DFT results

PBEsol+D3(BJ) gives GaP a unit cell volume of 161.0 Å³ and a number of formula units Z of 4.
PBE predicts that FePt2Ge2 (Cmcm) has a unit cell volume of 323.6 Å³, a number of formula units Z of 4 and a volume per atom of 16.18 Å³.
PBE0 gives W a unit-cell volume (2 atoms) of 31.70 Å³.
r2SCAN predicts that Sc2MoN4 (P3m1) has a volume of the conventional unit cell of 664.7 Å³ and a number of atoms in the cell of 63.
r2SCAN predicts that Ni2Zn3Ge (Fd-3m) has a unit cell volume of 1244 Å³ and a number of formula units Z of 16.
r2SCAN gives Ag4AuRu3(SO4)8 (P-1) a conventional cell volume of 622.6 Å³ and a number of atoms in the cell of 48.
r2SCAN predicts that rock salt LaSe (Fm-3m) has a unit cell volume (8 atoms) of 227.3 Å³.
r²SCAN+rVV10 gives CoRhI6 (R3) a unit-cell volume (hexagonal axes, 24 atoms) of 761.5 Å³ and a volume per atom of 31.73 Å³.
LDA predicts that InGa2Sb3 (P3m1) has a unit cell volume of 357.6 Å³ and a number of atoms in the cell of 12.
PBE gives Cu4V3Sn4 (Immm) a volume of the conventional unit cell (Z = 2) of 392.0 Å³ and a volume per atom of 17.82 Å³.
r2SCAN predicts that Ba2SeCl2 (P-3m1) has a unit-cell volume (5 atoms) of 171.9 Å³.
r²SCAN+SOC gives V5Pd (Cmmm) a volume of the unit cell (Z = 2) of 161.2 Å³.
PBE gives Pb4ZnS2Te3 (Cm) a conventional cell volume of 655.3 Å³ and a number of atoms in the cell of 20.
HSE06 predicts that Ag5F4Br (I4/m) has a cell volume of 344.5 Å³ and a number of atoms in the cell of 20.
r2SCAN gives TiGaSi (Cmcm) a unit cell volume of 179.4 Å³ and a number of formula units Z of 4.
r²SCAN+rVV10 gives ScSb3S6 (P21/m) a unit cell volume of 499.8 Å³ and a number of formula units Z of 2.
PBEsol gives CdLiBi (P4/nmm) a volume of the conventional unit cell (Z = 2) of 136.8 Å³.
LDA predicts that GaSb has a unit-cell volume of 225.2 Å³ and a number of formula units Z of 4.
r2SCAN predicts that half-Heusler HfPtPb has a cell volume (12 atoms) of 266.4 Å³.
PBEsol+D3(BJ) predicts that KAg2PSe4 (I-42m) has a unit cell volume (16 atoms) of 379.1 Å³.
PBEsol predicts that Mn2Pt3(CN)6 (R-3) has a volume of the unit cell (hexagonal axes) of 666.6 Å³ and a number of formula units Z of 3.
r2SCAN predicts that Zr4CoPd (P4/mmm) (remark: doubtful) has a volume of the conventional unit cell (6 atoms) of 116.2 Å³.
r2SCAN predicts that BaIrNiCu (R3m) has a cell volume (hexagonal axes) of 251.7 Å³ and a number of formula units Z of 3.
PBEsol gives InAlS2 (P-1) a unit cell volume of 185.1 Å³ and a number of formula units Z of 2.